DFT results

Ni2AuAl5 [P2, #3] by DFT-r2SCAN → volume of the conventional unit cell (Z = 1) 111.4 Å³
In4Al2PAs5 [Cm, #8] by DFT-PBEsol → volume of the conventional unit cell (Z = 2) 619.9 Å³, volume per atom 25.83 Å³
RbScHf2O6 [P4/mmm, #123] by DFT-r2SCAN → volume of the conventional unit cell 148.0 Å³, number of atoms in the cell 10, volume per atom 14.80 Å³
1T-palladium diselenide by rVV10 → volume of the conventional unit cell (3 atoms) 63.13 Å³, volume per atom 21.04 Å³
black orthorhombic caesium lead iodide by DFT-r2SCAN → volume of the conventional unit cell (20 atoms) 976.8 Å³, volume per atom 48.84 Å³
Cd2Hg2SeS3 [C2, #5] by DFT-HSE06 → volume of the conventional unit cell (16 atoms) 425.0 Å³
Zr3VP4 [P3m1, #156] by PET-OMat-S (machine-learned potential) → volume of the conventional unit cell (Z = 1) 139.7 Å³
In4GaAlN6 [Cm] by DFT-PBEsol → volume of the conventional unit cell (24 atoms) 328.9 Å³